Calculated properties

Formula, Space group, Theory, Result
NaScTi2O6, R-3, r²SCAN, net magnetic moment 0.0 μB/atom
Nb2N3, Pnma, GGA-PBE, density 7.51 g/cm³; energy above competing phases 51 meV/atom; cohesive energy 6.88 eV/atom; states at Fermi level 0.27 per eV per atom
CaSn2S3, P-3m1, "r2SCAN, of the electrons alone, at long wavelengths", refractive index 3.240; birefringence 0.297
MgRhSb, F-43m, r²SCAN, formation energy -0.6 eV/atom